DFT results

Crystal	Symmetry	System	Method	Remark	Maximum power factor divided by relaxation time at 300 K [×10¹⁰ W/(m K² s)]	Maximum power factor divided by relaxation time at 600 K [×10¹⁰ W/(m K² s)]	Maximum power factor divided by relaxation time at 900 K [×10¹⁰ W/(m K² s)]
VN	I41md, #109	electrons in the conduction band	r2SCAN + spin-orbit coupling	The undoped crystal's own electrons and holes change the coefficient by 10 μV/K or more up to 10¹⁹ per cm³ at 300 K, up to 10²⁰ at 600 K and up to 10²¹ at 900 K, and the second set's often at heavier doping and lower temperature too. Those values, of which some even have their sign reversed, hang on the gap, and on giving electrons and holes the same relaxation time. r2SCAN usually makes a gap too narrow. HSE06 gives these bands a gap of 0.34 eV	37	91	110